We ran r2SCAN meta-GGA on Ra2SeF2 in I4/mmm and found that its unit cell volume is 266.5 Å³, its number of formula units Z is 2 and its volume per atom is 26.65 Å³. When UEu2CaO6 in P21/c is calculated with r2SCAN meta-GGA, the cell volume (20 atoms) is 297.8 Å³. When VB4 in C2/m is calculated with DFT (PBEsol) (remark: doubtful: it relaxed to a cell whose proportions differ from the given one's by over 8%), the unit cell volume (Z = 2) is 77.15 Å³ and the volume per atom is 7.715 Å³. We ran r2SCAN meta-GGA on VMnLa2O6 in P21/c and found that its unit cell volume is 246.8 Å³, its number of formula units Z is 2 and its volume per atom is 12.34 Å³. When Ta3Si5Ge in C2 is calculated with r2SCAN+SOC, the unit cell volume is 263.9 Å³ and the number of atoms in the cell is 18. When AlRh4Mn2Si in I41/amd is calculated with r2SCAN meta-GGA, the volume of the conventional unit cell (Z = 4) is 426.2 Å³ and the volume per atom is 13.32 Å³. We ran PBE+D3(BJ) on GaInSeTe in P63mc and found that its cell volume V (8 atoms) is 236.2 Å³. We ran EAM (force field) on Co2PtPd in P4/nmm and found that its conventional cell volume is 103.2 Å³ and its number of formula units Z is 2.